Simulation summary

Task: estimate the r²SCAN result for Co2BeSi2 in P-4c2.
Answer: magnetic moment 0.00 μB per formula unit